Formula  Space group  Theory  B0 [GPa]
trigonal YCrWO6  No. 163  r²SCAN+U  166